DFT-r2SCAN predicts that Yb$_{2}$CoH$_{5}$ (space group I4mm) has a ⟨μ$_{spin}$(Co)⟩ within atomic spheres of 0.32 μ_B.